Calculated properties

Q: What does DFT-r2SCAN give for sodium tin antimonide (NaSn2Sb2) (P-3m1)?
A: The volume of the conventional unit cell is 158.9 Å³ and the number of formula units Z is 1.